Calculated properties

crystal  symmetry  functional  result
RbInS2  C2/c  RPBE  unit cell volume (Z = 16) 2131 Å³; volume per atom 33.30 Å³
Ta9TlGaTe4  P4/mmm  r2SCAN  unit cell volume (Z = 1) 340.9 Å³; volume per atom 22.73 Å³
InGaAl4As6  Cm  r2SCAN  cell volume V 569.1 Å³; number of atoms in the cell 24
Ba3Pu2O7  I4/mmm  r2SCAN  unit cell volume (Z = 2) 429.4 Å³